Calculations on holes in Li2CdSiS4 (Pmn21) with r²SCAN + SOC yield an absolute Seebeck coefficient S(T = 300 K) at doping level N = 1e+18 cm⁻³ of 631 μV K⁻¹, an absolute Seebeck coefficient S(T = 300 K) at doping level N = 1e+19 cm⁻³ of 433 μV K⁻¹, an absolute Seebeck coefficient S(T = 300 K) at doping level N = 1e+20 cm⁻³ of 238 μV K⁻¹ and an absolute Seebeck coefficient S(T = 300 K) at doping level N = 1e+21 cm⁻³ of 64 μV K⁻¹.